Calculated properties

Task: estimate the r²SCAN+U result for MgIn₂VF₆ [#225].
Answer: square root of the per-axis mean-square displacement (MSD) of Mg at 298 K 0.086 angstrom, square root of the per-axis mean-square displacement (MSD) of In at 298 K 0.165 angstrom, square root of the per-axis mean-square displacement (MSD) of V at 298 K 0.080 angstrom and square root of the per-axis mean-square displacement (MSD) of F at 298 K 0.133 angstrom

Task: estimate the r²SCAN+rVV10 with HSE06 band edges result for FeCo(110)/YScO₃(001) (remark: this method failed a lab check: a barrier's change between two metals on one substrate).
Answer: E_c − E_F at the interface 3.11 eV and E_F − E_v at the interface 3.19 eV

Task: estimate the r2SCAN result for ScFeRu2C [P4/mmm].
Answer: reflectivity (450 nm) 48 %, reflectivity (550 nm) 53 %, reflectivity (633 nm) 51 % and reflectivity (650 nm) 52 %

Q: What does r2SCAN give for Li₅CaLaTe₂ [#129]?
A: The density is 3.29 g/cm3, the ΔE vs. competing phases is 71 meV per atom, the cohesive energy (E_coh) is 2.81 eV per atom and the density of states at the Fermi level is 0.42 per eV per atom.

Task: estimate the PET-OMat-S+D3(BJ) (machine-learned potential) result for SrAg₂GeS₄ [#31] (remark: doubtful: it relaxed to a cell whose proportions differ from the given one's by over 8%).
Answer: E_form -0.79 eV per atom

Task: estimate the PBEsol+DMFT at 600 K with a fixed double counting result for Na4PbTi3(CN2)8 [R-3m] (double counting: fixed, bands: pbesol, kelvin: 600).
Answer: spectral weight on magnetic ions normalised to the total at the poorer edge of the DMFT energy gap, assigned 0 if there is no gap or a broad band sets it 0.00 %

Q: What does HSE12s give for Sc₃GeS₂ [#164]?
A: The calculated E_gap is 0.00 eV.

Q: What does r2SCAN give for a KNOF₂(100) slab [#62] (N termination above O, from the bulk band edges)?
A: The surface ionisation energy is 6.69 eV.